Simulation summary

According to MACE-MPA-0 (machine-learned potential), geversite (PtSb2) has a unit-cell volume of 281.4 Å³, a number of atoms in the cell of 12 and a volume per atom of 23.45 Å³. At the PET-OMat-S (machine-learned potential) level, CSiTi2 (Pmc2_1, orthorhombic) shows a conventional cell volume of 96.16 Å³ and a number of formula units Z of 2. At the r2SCANh level, Ga24Al7BN32 (P1) shows a cell volume (Z = 1) of 696.3 Å³. According to GGA-PBEsol, HfO8SiZr2 (Pmmm, orthorhombic) has a unit cell volume (Z = 1) of 138.3 Å³. According to r²SCAN, Ba2IrRhSr6 (Fm-3m, cubic) has a unit-cell volume (40 atoms) of 1758 Å³. At the HSE06 level, NaO (P-6m2) shows a conventional cell volume (4 atoms) of 50.76 Å³ and a volume per atom of 12.69 Å³. According to PET-OMat-S (machine-learned potential), ordered K3Au2Br0.5Cl0.5 (I4/mmm, tetragonal) has a cell volume (24 atoms) of 767.2 Å³. At the HSE06 level, Ba2MgNZn (P4/mmm, tetragonal) shows a unit cell volume (5 atoms) of 138.5 Å³ and a volume per atom of 27.70 Å³. According to OFR2, AlMoN2 (P3m1, trigonal) has a unit cell volume (Z = 1) of 44.48 Å³. According to MACE-MPA-0 (machine-learned potential), HgP4Sc4Te (R3m, rhombohedral) has a unit-cell volume (hexagonal axes, Z = 3) of 616.8 Å³. At the SevenNet-0 (machine-learned potential) level, K3Nb2O9Sb (P4/mmm, tetragonal) shows a unit cell volume (Z = 1) of 199.5 Å³. According to GGA-PBEsol, GeTi2 (I4/mmm, tetragonal) has a volume of the conventional unit cell (6 atoms) of 92.99 Å³. At the GGA-PBE level, Ga3NiRh (P3m1, trigonal) shows a unit-cell volume of 75.60 Å³ and a number of atoms in the cell of 5. According to GFN1-xTB (tight binding), CGeSi2 (Fmm2, orthorhombic) has a cell volume (16 atoms) of 284.4 Å³ and a volume per atom of 17.78 Å³. According to GFN1-xTB (tight binding), Ga7P6As (R3m) has a volume of the unit cell (hexagonal axes) of 953.2 Å³ and a number of atoms in the cell of 42. At the r²SCAN level, CuGa2Zr (P4/mmm, tetragonal) shows a unit cell volume of 63.96 Å³, a number of formula units Z of 1 and a volume per atom of 15.99 Å³. According to GGA-PBE, AlN6Sc3Y2 (P3m1, trigonal) has a cell volume V of 174.1 Å³ and a number of formula units Z of 1. At the GGA-PBEsol level, C2GePb5 (R3m, rhombohedral) shows a cell volume V (hexagonal axes, Z = 3) of 595.5 Å³. At the GGA-PBEsol level, B4Cr2InV (Pmmm, orthorhombic) shows a unit cell volume (Z = 1) of 75.75 Å³. At the MS2 level, ordered In0.2Al0.8Sb0.8As0.2 (R3m, rhombohedral) shows a volume of the unit cell (hexagonal axes, 30 atoms) of 870.5 Å³. According to r²SCAN, As2Ir2Rb (I4/mmm, tetragonal) has a volume of the conventional unit cell (10 atoms) of 227.5 Å³ and a volume per atom of 22.75 Å³. At the SevenNet-0 (machine-learned potential) level, InO3Sc (P6_3/mmc, hexagonal) shows a cell volume V (Z = 2) of 132.3 Å³ and a volume per atom of 13.23 Å³. At the r²SCAN level, CuF12K4Mg3 (Im-3m, cubic) shows a unit cell volume of 510.4 Å³ and a number of formula units Z of 2. At the PET-OMAD-S (machine-learned potential) level, ordered Hg0.5Cd0.5Se0.5Te0.5 (I2_12_12_1, orthorhombic) shows a unit cell volume (16 atoms) of 502.3 Å³ and a volume per atom of 31.39 Å³. At the r2SCAN+U+rVV10 level, FI6Li4V (Cm, monoclinic) shows a cell volume (Z = 2) of 700.1 Å³ and a volume per atom of 29.17 Å³. According to GGA-PBEsol, FePd (R-3m) has a unit cell volume (hexagonal axes) of 79.91 Å³ and a number of formula units Z of 3. At the GGA-PBEsol level, ordered Hf0.5Zr0.5N (P-6m2, hexagonal) shows a unit cell volume of 46.32 Å³ and a number of atoms in the cell of 4. According to rigid-ion Morse (force field), CaO3Ti (Amm2, orthorhombic) (remark: doubtful) has a unit-cell volume (Z = 2) of 113.9 Å³ and a volume per atom of 11.39 Å³. According to r²SCAN, Ga6Y5 (Cmmm, orthorhombic) has a cell volume V of 508.2 Å³ and a number of formula units Z of 2. At the PET-OMAD-S (machine-learned potential) level, N4Si2Ti (Cc, monoclinic) shows a unit cell volume of 289.6 Å³ and a number of atoms in the cell of 28. According to r²SCAN, Fe8Nb3W (P3m1, trigonal) has a unit cell volume of 162.4 Å³, a number of formula units Z of 1 and a volume per atom of 13.53 Å³. According to vdW-DF3-opt1, Mo2Si3C5 (R3m) has a unit cell volume (hexagonal axes) of 340.5 Å³ and a number of formula units Z of 3.